{"formula": "CdTe8Zn7", "sg": "P3m1", "xc": "r²SCAN+D3(BJ)", "volume of the conventional unit cell [Å³]": 461.3, "number of formula units Z": 1}
{"formula": "layered hexagonal AlN", "xc": "PBEsol", "volume of the conventional unit cell [Å³]": 39.08, "number of atoms in the cell": 4}